Computed values

r²SCAN+U gives VZrO4 (P21/c, No. 14) a unit cell volume of 135.5 Å³, a number of formula units Z of 2 and a volume per atom of 11.29 Å³.